ScCo₂B₂ (space group I4/mmm, no. 139)
functional: DFT-r2SCAN
r2SCAN electron-phonon resistivity at 300 K in the lowest-resistivity direction: 9.03 μΩ cm
resistivity anisotropy ρ_max/ρ_min (r2SCAN): 1.56
phonon-limited resistivity at 77 K from the Ziman formula (r2SCAN): 0.85 μΩ cm
temperature coefficient of the phonon-limited resistivity at 300 K in r2SCAN: 0.437 % per K
electron momentum relaxation time at 300 K (Drude model): 15.6 fs
unscreened plasma frequency ωp from the r²SCAN functional: 5.14 eV

AgCuPt (space group F-43m)
functional: DFT-PBEsol
E_f: 0.30 eV per atom